Computed values

DFT-r2SCAN gives orthorhombic ruthenium ditelluride (temperature: 300 K) a phonon thermal conductivity (κph) of 23 W/m·K, a lattice contribution to thermal conductivity in the isotopically pure limit of 27 W/m·K, a lattice thermal conductivity κL for 100 nm grains of 13 W/m·K, a phonon thermal diffusivity Dph of 14 mm²/s, a CV per unit volume of 1.69 MJ/(m³ K) and a heat-capacity-weighted anharmonic phonon linewidth as a percentage of frequency of 0.20.
BEEF-vdW predicts that MgSc2CSb (P4/mmm) has a volume of 18.2 Å³/atom.
DFT-r2SCAN gives Sc4AsSe4 (101) (I4/m) (top layer Se, then Sc) an isotropic part of the surface stress tensor (positive for tension) of 0.0 N/m.
r2SCAN+U gives nickel(II) hexafluorosilicate (P-31c) a magnetization M of 0.00 μ_B/atom.
r2SCAN+rVV10 gives LiTl2AgTe4 (I-4) a valence-band hole effective mass within the ab plane of 0.59 mₑ and a hole effective mass along c of 0.63 mₑ.
EAM (force field) gives NiCuAl2 (P3m1) (remark: doubtful: it relaxed to a cell whose proportions differ from the given one's by over 8%) a bulk elastic modulus of 79 GPa.
DFT-PBEsol gives RbIn4 (I4/mmm) a lowest zone-center optical phonon frequency (negative if imaginary) of 40.66 cm^-1, a phonon-limited basal-plane resistivity at room temperature of 16.08 uOhm cm, a phonon resistivity ρph parallel to c at room temperature of 50.43 uOhm cm, an EPC constant λ of 0.382 and an electronic mean free path ℓ at room temperature of 10.80 nm.
r2SCAN+U predicts that the (110) surface of Cs2KCoF6 (Immm) (ending in half a plane of Cs over F) has a shift of the outer Cs atoms toward the vacuum, relative to the slab midplane of -0.32 Å.
r2SCAN with HSE06 band edges gives F on the O site (FO) in Li4TaNb3O12 (R3) (crystallographic site 9b, atomic coordinates (0.01, 0.38, 0.47)) (remark: further charges may be stable) a donor level (+1/0) above Ev of 4.27 eV.
PET-OMAD-S (machine-learned potential) gives Sr10N4SeS3 (P1) (-2% (010) biaxial strain) an E_strained − E_unstrained of 6.349 meV/atom and an average in-plane stress (σxx + σyy)/2 (tensile > 0) of -2.139 GPa.
DFT-r2SCAN predicts that Ti3NbIr (P-1) has an absorption cross section per particle volume (C_abs/V) for a small sphere immersed in water, 400 to 700 nm of 12 μm²/μm³ and an absorption cross section per particle volume (C_abs/V) for a small sphere immersed in water, 700 to 1350 nm of 4.0 μm²/μm³.
DFT-r2SCAN predicts that ordered MgIn0.5Al0.5 (P4/mmm) has an imaginary part of the interband dielectric function at 0.5 eV of 27, an imaginary part of the interband dielectric function at 0.75 eV of 16, an imaginary part of the interband dielectric function at 1 eV of 11, an imaginary part of the interband dielectric function at 1.25 eV of 22, an imaginary part of the interband dielectric function at 1.5 eV of 45 and an imaginary part of the interband dielectric function at 2 eV of 32.